Computed values

Q: What does PBEsol+SOC give for Hf2Ni [I4/mcm]?
A: The phonon-limited resistivity at 300 K is 160.0 μΩ cm.

Q: What does r2SCAN+U give for double perovskite La2NiIrO6?
A: The electron density of states mass is 2.8 m_e, the effective density of conduction states at 300 K is 1.2e+20 per cm³, the distance to the next conduction band of its spin is 0.00 eV, the distance to the conduction bottom of the other spin is 1.79 eV, the hole mass is 4.2 m_e and the hole density of states mass is 3.6 m_e.

Task: estimate the r2SCAN+rVV10 with HSE06 band edges result for a film of fcc Pd(100) on cubic Y3Al5O12(100) (remark: this method failed a lab check: a barrier's change between two metals on one substrate).
Answer: electron barrier 2.96 eV and hole barrier 3.28 eV

Task: estimate the r2SCAN with HSE06 band edges result for a Mg substitutional on Ga in feldspar-type SrGa2Si2O8 (Wyckoff site 8f, x = 0.13, y = 0.07, z = 0.88, optimal growth conditions for forming this defect) (remark: further charges may be stable).
Answer: formation energy with Fermi level at valence band top (charge 0) 1.70 eV and formation energy with Fermi level at valence band top (charge -1) 3.77 eV

Task: estimate the r²SCAN result for VNiGa [I4mm].
Answer: electrons per atom (filled shells, Ga 4p) 2.5 and band centre from the Fermi level (filled shells, Ga 4p) -4.24 eV

Q: What does PBEsol+DMFT at 600 K with a fixed double counting give for K3TaTe4 [I-43m]?
A: The magnetic ions' share of the states at the poorer edge of the gap by DMFT, taken as 0 if there is no gap or a wide band sets it is 0.00 %.

Q: What does r²SCAN give for Hf2Rh2Zn [Immm] (on the lattice of Hf2Co2Zn)?
A: The reflectance at 589 nm is 53.42 %, the refractive index at 589 nm is 2.635, the extinction coefficient at 589 nm is 3.068, the refractive index at 193 nm is 1.694 and the extinction coefficient at 193 nm is 2.308.

Task: estimate the r²SCAN result for CeCrGe3 [P6_3/mmc].
Answer: log moment slope with log volume 1.25 and hydrostatic bulk modulus 79.2 GPa

Q: What does HSE06+D3 give for chlorine [I4/m] (remark: doubtful: two programs disagree under rVV10)?
A: The lowest optical phonon at the zone centre (negative if imaginary) is -37.71 cm⁻¹.

Q: What does r2SCAN+SOC give for Ti3WCo2 [P4/mmm]?
A: The orbital moments (spins along c, W) is -0.003 μB, the orbital moments (spins along c, Co) is 0.047 μB and the orbital moments (spins along a, Co) is 0.048 μB.

Q: What does r2SCAN+rVV10 give for C38H36 [P-1]?
A: The energy above hull is 170 meV/atom, the cohesive energy is 5.08 eV/atom and the density is 1.23 g/cm³.

Q: What does r²SCAN give for Li2AgPS4 [Pmn2_1]?
A: The energy above hull is 0.0 meV/atom, the cohesive energy is 3.47 eV/atom and the density is 2.90 g/cm³.

Q: What does r2SCAN+rVV10 with HSE06 band edges give for an interstitial H atom in hexagonal cesium cadmium bromide (growth conditions giving the lowest defect formation energy)?
A: The formation energy with Fermi level at valence band top (charge +1) is -0.18 eV, the formation energy with Fermi level at valence band top (charge 0) is 2.92 eV and the formation energy with Fermi level at valence band top (charge -1) is 5.07 eV.

Q: What does MACE-MPA-0+D3(BJ) (machine-learned potential) give for HfSnPt2Se8 [P2/m] (uniaxial strain ε = +1.2% along [100])?
A: The energy relative to the unstrained cell is 0.694 meV/atom and the uniaxial stress, positive in tension is 0.805 GPa.

Task: estimate the r2SCAN+rVV10 result for La6As3P2Te [C2/m].
Answer: elastic constant (C46) -9.5 GPa

Q: What does PET-MAD-S 1.6 (machine-learned potential) give for TiTa2 [I4/mmm]?
A: The volume is 17.8 Å³/atom.

Q: What does r²SCAN give for NaSmS2 [R-3m]?
A: The hole mass (in the ab plane) is 1.5 m_e and the hole mass (along c) is 1.1 m_e.

Q: What does LDA give for GaAl2As3 [I-4m2] (-2.4% biaxial strain parallel to (110))?
A: The volume is 21.8 Å³/atom.

Q: What does r²SCAN give for V3Co20B6 [Fm-3m] (remark: without LO-TO splitting)?
A: The highest zone-center phonon frequency is 592 cm-1.

Q: What does ωB97X give for CaTlSbBr5Cl [P1] (remark: doubtful: it includes the strain energy of another functional's geometry)?
A: The energy of mixing from CaTlSbCl6 and CaTlSbBr6 in the P312 structure is -0.493 meV/atom.

Q: What does r²SCAN give for RhGe4 [P3121]?
A: The reflectance (450 nm) is 61 %, the reflectance (550 nm) is 61 %, the reflectance (633 nm) is 59 % and the reflectance (650 nm) is 59 %.

Q: What does r2SCAN+rVV10 give for AgSn2SbTe4 [P2/m]?
A: The elastic constant (C44) is 30.7 GPa, the elastic constant (C55) is 32.3 GPa, the elastic constant (C66) is 24.5 GPa, the elastic constant (C15) is -15.9 GPa, the elastic constant (C25) is 13.9 GPa and the elastic constant (C35) is -2.8 GPa.

Task: estimate the MACE-MPA-0 (machine-learned potential) result for Heusler FeCo2Ge.
Answer: lowest optical phonon at the zone centre (negative if imaginary) 191.0 cm⁻¹

Q: What does r²SCAN give for rock-salt scandium nitride (600 K)?
A: The cubic forces at classical thermal displacements percent of harmonic is 15, the four phonon percent of heat carrying phonons scattering is 11 and the tunnelling percent of conductivity is 2.